{"formula": "hafnium tin carbide MAX phase", "xc": "r2SCAN", "heat of formation [eV per atom]": -0.8}
{"formula": "tetragonal Sc₆Fe₁₆Si₇", "sg": "No. 139", "xc": "r2SCAN", "heat of formation [eV per atom]": -0.4}
{"formula": "cubic Ba₂Pd₆Si", "sg": "No. 225", "xc": "r2SCAN", "heat of formation [eV per atom]": -0.6}
{"formula": "cubic ScRhZn₄", "sg": "No. 216", "xc": "BLYP", "heat of formation [eV per atom]": -0.6}
{"formula": "orthorhombic LaSi₅", "sg": "No. 71", "xc": "r2SCAN", "heat of formation [eV per atom]": -0.1}
{"formula": "monoclinic CuCd₂GaSe₂S₂", "sg": "No. 8", "xc": "r²SCAN+rVV10", "heat of formation [eV per atom]": -0.6}
{"formula": "trigonal molybdenum sulfoselenide", "sg": "No. 164", "xc": "r²SCAN+rVV10", "heat of formation [eV per atom]": -0.9}
{"formula": "tetragonal Pt₂Cu₃", "sg": "No. 84", "xc": "HSE06", "remark": "doubtful: it includes the strain energy of another functional's geometry", "heat of formation [eV per atom]": -0.1}